Task: estimate the HSE06 hybrid DFT result for TiGeO4 in P-421m.
Answer: ΔH$_f$ -2.40 eV/atom